With HSE12, we obtain for ZrSnSe3Te in P3m1 (on the lattice of ZrTiSe3Te) a theoretical VBM–CBM gap of 0.0 eV.
With DFT-r2SCAN, we obtain for cubic PdCuAuZn in F-43m a N(EF) with SOC of 0.33 per eV per atom.
Calculations on the P(Se)–V(Se) complex in 2H-tungsten(IV) selenide in P63/mmc with DFT-r2SCAN yield a complex binding energy for (P(Se)–V(Se))⁰ formed from P(Se)⁰ + V(Se)⁰ (positive = bound) of 0.06 eV and a complex binding energy for (P(Se)–V(Se))⁻ formed from P(Se)⁻ + V(Se)⁰ (positive = bound) of 0.02 eV.
Calculations on TiPt6In in P4/mmm with DFT-r2SCAN yield an ε2^inter(3 eV) of 21 and an ε2^inter(5 eV) of 5.7.
With DFT-HSE06, we obtain for monoclinic Au2AgNiIn2 in C2 ((010) plane strained biaxially by +3%) (remark: doubtful: it relaxed to a cell whose proportions differ from the given one's by over 8%) a lowest q = 0 optical phonon frequency ν_opt (minus sign if imaginary) of 33.52 cm⁻¹.
With r²SCAN+SOC, we obtain for monoclinic Tc2P3 in C2/m (remark: The undoped crystal's own electrons and holes change the coefficient by 10 μV/K or more up to 10²¹ per cm³ at 300 K, up to 10²¹ at 600 K and up to 10²¹ at 900 K, and the second set's often at heavier doping and lower temperature too. Those values hang on the overlap, and on giving electrons and holes the same relaxation time. r2SCAN can close a real gap. HSE06 gives these bands no gap) an intrinsic Seebeck coefficient along the direction of highest electrical conductivity at 300 K of -3 μV/K, an intrinsic Seebeck coefficient along the direction of highest electrical conductivity at 600 K of -5 μV/K, an intrinsic Seebeck coefficient along the direction of highest electrical conductivity at 900 K of -8 μV/K, an undoped Seebeck coefficient along the second-best conducting direction at 300 K of 23 μV/K, an undoped Seebeck coefficient along the second-best conducting direction at 600 K of 23 μV/K and an undoped Seebeck coefficient along the second-best conducting direction at 900 K of 21 μV/K.
With r²SCAN+rVV10, we obtain for tetragonal ZnMnAl4Se8 in P-4 a root-mean-square displacement of Zn along one axis at 0 K of 0.049 angstrom, a root-mean-square displacement of Mn along one axis at 0 K of 0.051 angstrom, a root-mean-square displacement of Al along one axis at 0 K of 0.052 angstrom and a root-mean-square displacement of Se along one axis at 0 K of 0.044 angstrom.
With HSE06+SOC, we obtain for positive charge carriers (holes) in svyatoslavite (CAS2) (remark: The holes are so heavy that they may hop rather than move in bands, which the calculation assumes) a Seebeck coefficient α for a doping density of 1e+18/cm³ at 300 K of 689 μV/K, a Seebeck coefficient α for a doping density of 1e+19/cm³ at 300 K of 491 μV/K, a Seebeck coefficient α for a doping density of 1e+20/cm³ at 300 K of 294 μV/K and a Seebeck coefficient α for a doping density of 1e+21/cm³ at 300 K of 107 μV/K.
With SevenNet-l3i5 (machine-learned potential), we obtain for orthorhombic SrCuCrAs2 in F222 an atomic volume of 20 Å³/atom.
Calculations on Sr(B) in h-boron nitride in P63/mmc (at the allowed chemical potentials that minimize its formation energy) with r²SCAN+rVV10 with HSE06 band edges yield a defect formation enthalpy with the Fermi energy at midgap of 5.79 eV.
With the Bethe-Salpeter equation (on r²SCAN's bands), we obtain for trigonal Ra4Ba4PtHf7O24 in P-3m1 a BSE binding energy of the lowest singlet exciton of 1.931 eV, an energy of the first non-dark singlet exciton relative to the lowest singlet of 1535 meV and a ΔEST of 381.5 meV.
With DFT-PBEsol, we obtain for SnHgS2 in P3m1 (remark: doubtful: it relaxed to a cell whose proportions differ from the given one's by over 8%) a mh* (harmonic average over directions) of 0.453 m0, a c11 of 78.05 GPa, a c12 of 23.02 GPa, a c13 of 4.49 GPa and a c33 of 14.30 GPa.
With DFT-r2SCAN, we obtain for rhombohedral In2Zr3OF12 in R-3m a total (electronic + ionic) dielectric constant of 25.
Calculations on tetragonal Ba5Ge3F in I4/mcm with DFT-r2SCAN yield an atomic volume of 34 Å³/atom.
With HISS, we obtain for trigonal strontium disilicide in P-3m1 (remark: doubtful: it includes the strain energy of another functional's geometry) a ΔE (vs. I41/amd phase) of -54.44 meV per atom.
Calculations on N(S) in orthorhombic Sr2ZnS3 in Pnma (4c position, (x, y, z) = (0.01, 0.25, 0.4), growth chemical potentials minimizing the defect's E_form) with r²SCAN with HSE06 band edges yield a defect formation energy of the +3 charge state for EF at the valence band edge of 1.62 eV, a defect formation energy of the +2 charge state for EF at the valence band edge of 1.88 eV, a defect formation energy of the 0 charge state for EF at the valence band edge of 3.05 eV and a defect formation energy of the -1 charge state for EF at the valence band edge of 4.37 eV.
Calculations on orthorhombic Rb4P21I in Cmcm with r²SCAN+rVV10 yield a theoretical smallest valence-to-conduction band separation at the same k-point of 1.46 eV and a theoretical band gap with SOC of 1.36 eV.
Calculations on the As(N)–V(Ga) complex in wurtzite gallium mononitride in P63mc with DFT-HSE06 (remark: As_N–v_Ga(0) can rearrange into a lower defect; As_N–v_Ga can rearrange into a lower defect; shallow levels aren't counted) yield an upper limit of the stable charge-state range of 0 e.
With PBE0+SOC, we obtain for Li2GaAlSe4 in I-42m a theoretical Eg^dir of 3.270 eV.
With DFT-r2SCAN, we obtain for orthorhombic NiCrTiS4 in Imma an average phonon frequency of the Ni atoms of 177 cm⁻¹, an average phonon frequency of the Cr atoms of 219 cm⁻¹, an average phonon frequency of the Ti atoms of 180 cm⁻¹ and an average phonon frequency of the S atoms of 272 cm⁻¹.
Calculations on Ag5ZnF8 in I-4 with DFT-r2SCAN yield a silver 4d occupation number per atom of 9.8, an occupied Ag 4d band center relative to the valence band maximum of -1.49 eV, a zinc 3d occupation number per atom of 9.9, an occupied Zn 3d band center relative to the valence band maximum of -4.47 eV, a fluorine 2p occupation number per atom of 5.7 and an occupied F 2p band center relative to the valence band maximum of -3.82 eV.
Calculations on MoTe2 in P63mc with DFT-HSE06 yield a theoretical VBM–CBM gap of 1.3 eV. Experimentally, MoTe2 (phase not stated) has a band gap of 1.0 eV (layer-type structure).
With DFT-r2SCAN, we obtain for tetragonal CaLa4N4 in I4/m a Ca 3d PDOS at EF (states/eV/Ca atom) of 0.23, a La 5d PDOS at EF (states/eV/La atom) of 0.42, a La 4f PDOS at EF (states/eV/La atom) of 0.036 and a N 2p PDOS at EF (states/eV/N atom) of 0.035.
Calculations on orthorhombic CsCaAlF6 in Imma with DFT-r2SCAN (remark: has imaginary modes) yield a maximum imaginary frequency in the phonon spectrum (given as negative) of -52 cm⁻¹, a frequency of the highest phonon mode of 684 cm⁻¹ and a frequency of the uppermost LO branch as q → 0 of 679 cm⁻¹.